- MnAlIrO6 (P-31c): r2SCAN+U magnetisation 0.14 T, spin polarisation at Fermi level 97 %
- PtAlCrO6 (P42nm): r²SCAN magnetisation 0.13 T, spin polarisation at Fermi level 100 %
- MoFeCo6 (P4/mmm): r²SCAN magnetisation 1.29 T, spin polarisation at Fermi level -58 %
- SrLa2Rh (P63/mmc): r²SCAN magnetisation 0.040 T
- Sr3Ni2O6 (R-3c): r2SCAN+U magnetisation 0.17 T
- La3InSb (Fmmm): r2SCAN+rVV10 magnetisation 0.080 T, spin polarisation at Fermi level 35 %
- Fe2Ni (C2/m): r²SCAN magnetisation 2.16 T, spin polarisation at Fermi level -55 %
- Cs2AmF6 (P-3m1): r²SCAN magnetisation 0.31 T
- Ba2Mg6CuZn (Fm-3m): r²SCAN magnetisation 0.082 T, spin polarisation at Fermi level -3 %
- TiCo4Si2 (P42/mnm): r²SCAN magnetisation 0.85 T, spin polarisation at Fermi level -16 %
- Mn15Co4Ga (P4/mmm): r²SCAN magnetisation 1.02 T, spin polarisation at Fermi level 18 %
- Fe2Ni6Pt (C2/m): r²SCAN magnetisation 1.22 T, spin polarisation at Fermi level -66 %
- EuScAs (I4/mmm): r²SCAN magnetisation 1.28 T, spin polarisation at Fermi level 76 %
- NaCuPuCl6 (P-31c): r2SCAN+U+rVV10 magnetisation 0.21 T
- AmCl5 (P-1): r2SCAN+rVV10 magnetisation 0.44 T
- Rb2PuTa2O7 (I4/mmm): r2SCAN+U magnetisation 0.35 T, spin polarisation at Fermi level 81 %
- Y2Sc2C2N (C2/m): r²SCAN magnetisation 0.097 T, spin polarisation at Fermi level 39 %
- Rb2Pt3US6 (Fmmm): r²SCAN magnetisation 0.076 T
- MgTiV(PO4)3 (Cc): r2SCAN+U magnetisation 0.11 T
- Y8Zn2Ga (C2/m): r²SCAN magnetisation 0.025 T, spin polarisation at Fermi level -1 %
- Cs2RuF8 (C2/m): r²SCAN magnetisation 0.19 T
- Mg2Zr3TiC2 (P3m1): r²SCAN magnetisation 0.031 T, spin polarisation at Fermi level -18 %
- CeEuCr2O6 (Imm2): r2SCAN+U magnetisation 0.72 T, spin polarisation at Fermi level 100 %
- Zr4CoRu3 (P4/mmm): r²SCAN magnetisation 0.11 T, spin polarisation at Fermi level 43 %